First-principles data

Zn16Be16Te31S (space group Imm2) | HSEsol | unit cell volume: 3141 Å³ | number of atoms in the cell: 128
K2O2Zn (space group Immm, orthorhombic) | PBEsol+U | volume of the conventional unit cell: 172.6 Å³ | number of formula units Z: 2
PbPtZr (space group F-43m, cubic) | PET-OMAD-S (machine-learned potential) | cell volume V: 264.6 Å³ | number of formula units Z: 4
Ni2GeSi (space group P4/mmm) | MACE-MPA-0 (machine-learned potential) | unit cell volume (4 atoms): 51.04 Å³
potassium tetrachlorochromate(II) (space group Cmce, orthorhombic) | r²SCAN+U | unit cell volume: 776.7 Å³ | number of atoms in the cell: 28 | volume per atom: 27.74 Å³
MnRbSb (space group P4/nmm, tetragonal) | BEEF-vdW | volume of the conventional unit cell (Z = 2): 196.7 Å³
NaCoGeO4 (space group P2/m) | DFT (r2SCAN) | volume of the conventional unit cell (7 atoms): 76.93 Å³ | volume per atom: 10.99 Å³
ordered Ga0.25Al0.75N (space group Cm, monoclinic) | MACE-MPA-0 (machine-learned potential) | unit-cell volume: 175.0 Å³ | number of atoms in the cell: 16
Ir2PtCu2Al3 (space group Cmm2) | hybrid DFT (HSE06) | volume of the unit cell: 217.4 Å³ | number of atoms in the cell: 16 | volume per atom: 13.59 Å³
TiCo2Ni (space group P4/mmm) | DFT (r2SCAN) | unit cell volume: 46.24 Å³ | number of atoms in the cell: 4 | volume per atom: 11.56 Å³
6H-Ba3HoO9Ru2 | DFT (r2SCAN) | unit cell volume: 435.3 Å³ | number of formula units Z: 2
Ca3STe2 (space group I4/mmm, tetragonal) | hybrid DFT (HSE06) | unit cell volume (Z = 2): 354.3 Å³
PbSnTe2 (space group R-3m, rhombohedral) | hybrid DFT (HSE06) | cell volume (hexagonal axes, Z = 6): 800.5 Å³
Mo2NaO4 (space group Fd-3m, cubic) | MACE-MPA-0 (machine-learned potential) (remark: not the ground state) | unit cell volume: 798.1 Å³ | number of formula units Z: 8
HfLi2N2 (space group P-3m1, trigonal) | PET-OMat-S (machine-learned potential) | volume of the conventional unit cell: 50.17 Å³ | number of atoms in the cell: 5
GeSi (space group I-4m2, tetragonal) | GFN1-xTB (tight binding) | unit cell volume: 71.55 Å³ | number of formula units Z: 2